Computed values

Compound  Functional  Total spin moment [μB per formula unit]
anticotunnite Cs2S  r2SCAN  0.00